First-principles data

With DFT (r2SCAN), we obtain for tetragonal Au$_{2}$Cu$_{2}$Sn in P4/mbm an E above hull of 99 meV/atom, an atomization energy per atom of 3.56 eV/atom, a density of states at the Fermi energy of 0.29 per eV per atom, a band-structure Sommerfeld coefficient γ$_{band}$ of 3.45 mJ/(mol K²), a D$_{calc}$ of 12.69 g/cm^3 and an energy of formation including the spin-orbit interaction of 0.013 eV/atom.

Calculations on rhombohedral Au$_{6}$NiZn$_{12}$ in R$\bar{3}$m with DFT (r2SCAN) yield an E above hull of 73 meV/atom, an atomization energy per atom of 2.39 eV/atom, a density of states at the Fermi energy of 0.27 per eV per atom, a band-structure Sommerfeld coefficient γ$_{band}$ of 12.2 mJ/(mol K²), a D$_{calc}$ of 11.24 g/cm^3 and an energy of formation including the spin-orbit interaction of -0.144 eV/atom.

With DFT (r2SCAN), we obtain for monoclinic CrFeNi$_{3}$ in C2/m an E above hull of 125 meV/atom, an atomization energy per atom of 4.40 eV/atom, a density of states at the Fermi energy of 0.84 per eV per atom, a band-structure Sommerfeld coefficient γ$_{band}$ of 9.90 mJ/(mol K²) and a D$_{calc}$ of 8.32 g/cm^3.

Calculations on orthorhombic Al$_{2}$BaInMg in Imm2 with DFT (r2SCAN) yield an E above hull of 31 meV/atom, an atomization energy per atom of 2.99 eV/atom, a density of states at the Fermi energy of 0.35 per eV per atom, a band-structure Sommerfeld coefficient γ$_{band}$ of 4.10 mJ/(mol K²) and a D$_{calc}$ of 4.14 g/cm^3.

Calculations on orthorhombic CaGaMgPt in Amm2 with DFT (r2SCAN) yield an E above hull of 24 meV/atom, an atomization energy per atom of 3.86 eV/atom, a density of states at the Fermi energy of 0.38 per eV per atom, a band-structure Sommerfeld coefficient γ$_{band}$ of 3.56 mJ/(mol K²), a D$_{calc}$ of 6.60 g/cm^3 and an energy of formation including the spin-orbit interaction of -0.764 eV/atom.

With DFT (r2SCAN), we obtain for orthorhombic N$_{3}$NbTi$_{2}$ in Immm an E above hull of 67 meV/atom, an atomization energy per atom of 6.70 eV/atom, a density of states at the Fermi energy of 0.42 per eV per atom, a band-structure Sommerfeld coefficient γ$_{band}$ of 5.88 mJ/(mol K²) and a D$_{calc}$ of 6.44 g/cm^3.

With DFT (r2SCAN), we obtain for tetragonal Pt$_{2}$RhTi$_{5}$ in P$\bar{4}$m2 an E above hull of 0.0 meV/atom, an atomization energy per atom of 5.85 eV/atom, a density of states at the Fermi energy of 0.67 per eV per atom, a band-structure Sommerfeld coefficient γ$_{band}$ of 12.56 mJ/(mol K²), a D$_{calc}$ of 9.88 g/cm^3 and an energy of formation including the spin-orbit interaction of -0.827 eV/atom.

With DFT (r2SCAN), we obtain for tetragonal BCaGe$_{2}$Ru$_{2}$ in P4/mmm an E above hull of 32 meV/atom, an atomization energy per atom of 5.26 eV/atom, a density of states at the Fermi energy of 0.35 per eV per atom, a band-structure Sommerfeld coefficient γ$_{band}$ of 4.98 mJ/(mol K²) and a D$_{calc}$ of 6.98 g/cm^3.